{"compound": "chalcopyrite silver indium selenide", "method": "HSE06+D3", "magnetic moment per formula unit [μB]": 0.00}
{"compound": "hexagonal Sc2TaB6", "space_group": "P6/mmm", "method": "r2SCAN+rVV10", "total spin moment per formula unit [μB]": 0.00}
{"compound": "triclinic Sn2Si", "space_group": "P-1", "method": "r²SCAN", "magnetic moment per formula unit [μB]": 0.00}
{"compound": "cubic Pb2CoTaO6", "space_group": "Fm-3m", "method": "r²SCAN", "net magnetic moment [μB/formula unit]": 0.00}
{"compound": "hexagonal barium manganite", "space_group": "P63mc", "method": "vdW-DF3-opt2", "remark": "in its own antiferromagnetic order", "magnetic moment [μB per formula unit]": 0.00}
{"compound": "La2MnPtO6", "space_group": "R-3", "method": "r²SCAN", "net moment [μB/formula unit]": 0.00}
{"compound": "RbCr2AsTe2", "space_group": "P-6m2", "method": "r2SCAN+rVV10", "magnetic moment [μB per formula unit]": 0.00}
{"compound": "cubic MoCd4", "space_group": "Im-3m", "method": "HSE", "remark": "another spin order may be lower", "net magnetic moment [μB per formula unit]": 4.00}
{"compound": "LiFeO6Cl", "space_group": "P312", "method": "TM", "remark": "another spin order may be lower", "magnetic moment [μB/formula unit]": 2.00}
{"compound": "triclinic Cd(OH)Cl·4H2O", "space_group": "P1", "method": "r2SCAN+rVV10", "total spin moment [μB/formula unit]": 0.00}
{"compound": "hexagonal Ti6CuGa", "space_group": "P-6m2", "method": "r²SCAN", "net magnetic moment [μB per formula unit]": 0.00}
{"compound": "Mn3CN", "space_group": "Cmcm", "method": "r²SCAN", "net magnetic moment per f.u. [μB]": 0.00}